Task: estimate the DFT-r2SCAN result for Ga4TeSe3 in Cm.
Answer: modulus of rigidity 13 GPa and modulus of elasticity 33 GPa

Task: estimate the DFT-HSE06 result for the H_i–Na_Mg pair in cubic magnesium oxide in No. 225.
Answer: transition level ε(2-/0) measured from the VBM 5.40 eV and transition level ε(2-/0) measured down from the CBM 1.14 eV

Q: What does r²SCAN+U give for gaspéite (nickel carbonate)?
A: The in-plane (ab) hole effective mass is 2.7 m_0 and the effective mass of holes in the c direction is 15 m_0.

Q: What does DFT-r2SCAN give for NaNiF3 in Pm-3m?
A: The magnetic moment per atom is 0.0 μ_B/atom.
When NaNiF3 (phase not stated) is measured, the saturation moment per atom is 0.0118 μB (in a saturating field, 77 K, weak ferromagnetic moment of canted antiferromagnet).

Task: estimate the DFT-HSE06 result for monoclinic BaBr8Na2Pu in No. 10.
Answer: calculated E_gap 1.1 eV

Task: estimate the DFT-r2SCAN result for monoclinic In3KMg3Na2Pb3Se12 in No. 10.
Answer: calculated E_gap 1.1 eV

Task: estimate the r²SCAN+rVV10 result for triclinic PSe3TeY in No. 2.
Answer: electron effective mass 0.87 m_0

Task: estimate the DFT-r2SCAN result for orthorhombic Ca4H2O11Si3 in No. 40.
Answer: ΔH_f -3.0 eV per atom